Computed values

orthorhombic thallium calcium bromide (space group Cmcm, orthorhombic) was studied in r2SCAN+rVV10, where its atomic volume equals 31.7 Å3/atom.